Within DFT (PBEsol), B5N3Sb2 in Imm2, orthorhombic is found to have a cell volume V of 212.5 Å³ and a number of formula units Z of 2.
Within PET-OMat-S (machine-learned potential), MnPtS2O8 in C2/m is found to have a cell volume V of 314.8 Å³ and a number of formula units Z of 2.
ScSb3Se4TeS in Pm was studied in PET-OMat-S+D3(BJ) (machine-learned potential), where its cell volume V equals 264.7 Å³ and its number of formula units Z equals 1.
Within DFT (r2SCAN), TlCrS2 in R-3m, rhombohedral is found to have a cell volume V (hexagonal axes, 12 atoms) of 249.1 Å³ and a volume per atom of 20.76 Å³.
Within DFT (r2SCAN), AgZn2GaSe4 in I-42m, tetragonal is found to have a cell volume V of 380.0 Å³ and a number of formula units Z of 2.
Ru4Co2PdNi in Amm2 was studied in DFT (PBEsol), where its cell volume V (16 atoms) equals 198.6 Å³.
Within PET-OMat-S (machine-learned potential), W7Mo5 in C2/m, monoclinic is found to have a cell volume V (Z = 2) of 384.3 Å³.
Within PET-OMat-S+D3(BJ) (machine-learned potential), K3AgCr2O8 in P-3m1, trigonal is found to have a cell volume V of 223.8 Å³ and a number of formula units Z of 1.
PbSnSTe in C2/m, monoclinic was studied in N12 (remark: doubtful: the cell's symmetry or starting geometry may have kept it from a lower structure), where its cell volume V equals 458.5 Å³ and its number of formula units Z equals 4.
Within vdW-DF2, MnP-type platinum monogermanide in Pnma, orthorhombic is found to have a cell volume V (8 atoms) of 153.8 Å³ and a volume per atom of 19.22 Å³.
Within r2SCAN+U, Cs3Mn3V4O16 in P-1, triclinic is found to have a cell volume V of 436.5 Å³ and a number of formula units Z of 1.
AgSiAs in R3m was studied in DFT (r2SCAN), where its cell volume V (hexagonal axes) equals 207.2 Å³, its number of atoms in the cell equals 9 and its volume per atom equals 23.02 Å³.
Within PET-OMAD-S+D3(BJ) (machine-learned potential), AlIn2GaTeSeS2 in Pm is found to have a cell volume V of 178.0 Å³ and a number of formula units Z of 1.
ScRh3Ge in Pnma, orthorhombic was studied in DFT (r2SCAN), where its cell volume V (Z = 4) equals 305.0 Å³.
In4P3Bi in Amm2, orthorhombic was studied in DFT (r2SCAN), where its cell volume V equals 458.3 Å³ and its number of formula units Z equals 2.
Within DFT (PBE), olivine-type beryllium aluminum oxide is found to have a cell volume V of 234.5 Å³, a number of atoms in the cell of 28 and a volume per atom of 8.373 Å³.